crystal & symmetry & method & volume of the unit cell (8 atoms) [Å³] \\
\hline
CrFeBAs & Pmn21 & PET-OMat-S (machine-learned potential) & 90.27 \\